Computed values

Task: estimate the the study of adsorption in HSE06 (starting from r2SCAN's structures) result for the (10-10) surface of LaNi2Cu3 in P6/mmm.
Answer: energy of oxygen adsorption with the Heyd–Scuseria–Ernzerhof (HSE06) functional -1.79 eV, energy of nitrogen adsorption with the Heyd–Scuseria–Ernzerhof (HSE06) functional -0.69 eV and HSE06 adsorption energy difference ΔE_N* − ΔE_O* 1.095 eV